Sb2O3 (antimony(III) oxide) (space group Ama2) | GGA-PBE | volume of the unit cell (Z = 4): 449.2 Å³
Heusler SnVNi2 (space group Fm-3m) | SevenNet-l3i5 (machine-learned potential) | volume of the unit cell: 220.9 Å³ | number of atoms in the cell: 16 | volume per atom: 13.81 Å³
IrMo2Si3 (space group P4/mmm) | TM | volume of the unit cell: 80.72 Å³ | number of atoms in the cell: 6 | volume per atom: 13.45 Å³
MgPtTe (space group F-43m) | r²SCAN | volume of the unit cell: 256.6 Å³ | number of formula units Z: 4
TaSi (space group Pnma) | GGA-PBEsol | volume of the unit cell: 120.3 Å³ | number of formula units Z: 4
LuPO4 (lutetium phosphate) (space group I41/a) | r²SCAN | volume of the unit cell: 249.6 Å³ | number of atoms in the cell: 24
Re2SeTe3 (space group P21/m) | optB88-vdW | volume of the unit cell (12 atoms): 309.2 Å³ | volume per atom: 25.77 Å³
α-zinc chloride | PET-OMat-S (machine-learned potential) | volume of the unit cell (Z = 4): 348.0 Å³
CdMgLi2 (space group Fm-3m) | GGA-PBE | volume of the unit cell: 299.9 Å³ | number of formula units Z: 4
orthorhombic barium iodide (space group Pnma) | PBE+D3(BJ) | volume of the unit cell (Z = 4): 493.7 Å³
Ba3OSe2 (space group P-3m1) | HSE06 | volume of the unit cell: 183.2 Å³ | number of atoms in the cell: 6 | volume per atom: 30.54 Å³
BeCu4S4Te (space group R3m) | r2SCAN+D4 | volume of the unit cell (hexagonal axes): 531.1 Å³ | number of formula units Z: 3
C2O7S (space group C2) | r2SCAN+rVV10 | volume of the unit cell (Z = 2): 280.8 Å³
BiBO3 (bismuth orthoborate) (space group R3m) | r²SCAN | volume of the unit cell (hexagonal axes, 15 atoms): 185.5 Å³ | volume per atom: 12.37 Å³
sinoite (disilicon dinitride oxide) | vdW-DF2 | volume of the unit cell (Z = 4): 246.6 Å³ | volume per atom: 12.33 Å³
W2BaLi2O8 (space group P-3) | r²SCAN | volume of the unit cell: 225.8 Å³ | number of atoms in the cell: 13
Cs2Rh2NiS4 (space group Cmme) | GGA-PBEsol | volume of the unit cell: 875.2 Å³ | number of formula units Z: 4
AlTi4N3 (space group P63/mmc) | GGA-PBEsol | volume of the unit cell (16 atoms): 176.8 Å³ | volume per atom: 11.05 Å³
PbHg3S3Te (space group Pmn21) | GGA-PBEsol | volume of the unit cell (16 atoms): 432.2 Å³ | volume per atom: 27.01 Å³
GaInS2 (space group P-6m2) | PET-OMAD-S+D3(BJ) (machine-learned potential) | volume of the unit cell: 179.1 Å³ | number of formula units Z: 2
ScK2Cl5 (space group P4/mmm) | PET-OMat-S (machine-learned potential) | volume of the unit cell: 260.9 Å³ | number of formula units Z: 1 | volume per atom: 32.62 Å³
LaAlPAs (space group Cm) | PET-OMat-S+D3(BJ) (machine-learned potential) | volume of the unit cell (Z = 4): 402.7 Å³
Ta3TiV2N6 (space group P-6) | GGA-PBEsol | volume of the unit cell (Z = 1): 123.2 Å³ | volume per atom: 10.26 Å³
Zn3Mg2S5 (space group I4/mmm) | r2SCAN+D3(BJ)-ATM | volume of the unit cell: 331.4 Å³ | number of formula units Z: 2
Ta2Zn2Ni2O9 (space group P-3c1) | PBE+U | volume of the unit cell (30 atoms): 334.5 Å³
CsPbI3 (cesium lead triiodide) (space group P-1) | r2SCAN+rVV10 | volume of the unit cell (Z = 4): 973.4 Å³
ZnAu3Th2 (space group Imm2) | r²SCAN | volume of the unit cell (Z = 2): 267.7 Å³
Mg4TeSeCl4 (space group C2/m) | MACE-MPA-0+D3(BJ) (machine-learned potential) | volume of the unit cell (20 atoms): 451.6 Å³
Sn2Cu3 (space group P-6m2) | r²SCAN | volume of the unit cell: 85.95 Å³ | number of atoms in the cell: 5 | volume per atom: 17.19 Å³
Ca3Pd2In3 (space group P-62m) | r²SCAN | volume of the unit cell: 195.4 Å³ | number of formula units Z: 1
BeTa2 (space group I4/mcm) | r²SCAN | volume of the unit cell: 177.0 Å³ | number of formula units Z: 4
Cr4NbSc (space group F-43m) | HSE06 | volume of the unit cell: 332.6 Å³ | number of formula units Z: 4 | volume per atom: 13.86 Å³